Calculated properties

* HfNb3O8 (Pmmm): LAK density of states within about 0.4 eV of the Fermi level 0.389 states/eV per atom
* CuAl (P-6m2): PBEsol density of states within about 0.2 eV of the Fermi level 0.246 states/eV per atom, mean Fermi velocity 8.245 10⁵ m/s, Drude plasma energy (mean over directions) 6.199 eV, Drude plasma energy (in the basal plane) 6.171 eV, Drude plasma energy (along c) 6.255 eV, resistivity times mean free path, ρλ (mean over directions) 12.94 10⁻¹⁶ Ω m²